First-principles data

[PBEsol] Co, (0001)-cut slab, about 10 Å thick, with Ir for the outermost Co: magnetic moment per atom = 1.06 μ_B/atom
[r2SCAN+rVV10] tetragonal Ag1 Cu5 P2 (P4/nmm): magnetic moment per atom = 0.00 μ_B/atom
[LDA] (0001)-oriented rhombohedral Co3 Fe4 surface (R-3m), 17.0 Å film: magnetic moment per atom = 2.25 μ_B/atom
[HSE06] (0001)-oriented hexagonal Al3 Co1 surface (P63/mmc), 3.7 Å film: magnetic moment per atom = 0.28 μ_B/atom
[r2SCAN+rVV10] Rb3AcU2Te6 (C2/m): magnetic moment per atom = 0.50 μ_B/atom
[r2SCAN] orthorhombic Ir1 Mn3 (Cmcm): magnetic moment per atom = 0.97 μ_B/atom
[r2SCAN] hexagonal Cr1 Sc6 Te2 (P-62m): magnetic moment per atom = 0.00 μ_B/atom
[r2SCAN] tetragonal Au1 Fe4 Pt5 (P4/mmm): magnetic moment per atom = 1.46 μ_B/atom
[r2SCAN] ZrFe2P2 (I4/mmm): magnetic moment per atom = 0.00 μ_B/atom
[PBEsol+SOC] tetragonal Br5 Cl1 Cr1 Cs2 (I4mm): magnetic moment per atom = 0.24 μ_B/atom
[PBEsol] rhombohedral C13 Li2 Si13 (R3m): magnetic moment per atom = 0.00 μ_B/atom
[HSE06] trigonal Ba1 O2 Zn1 (P3121): magnetic moment per atom = 0.00 μ_B/atom
[r2SCAN+rVV10] FeGa2Te5 (Pmn21): magnetic moment per atom = 0.00 μ_B/atom
[r2SCAN] CaReB4 (Pbam): magnetic moment per atom = 0.00 μ_B/atom
[LDA] Fe4PdNi5 (Pmmm), (110) surface, 4.1 Å film: magnetic moment per atom = 1.55 μ_B/atom
[r2SCAN] Sc2VC2 (P-3m1): magnetic moment per atom = 0.00 μ_B/atom